DFT results

At the r²SCAN with HSE06 band edges level, crystalline V3W on an amorphous ZrO2 substrate, with 2 interfacial O atoms per nm² (remark: a learned potential made the glass; doubtful) shows a Φ_Bp of 4.033 eV.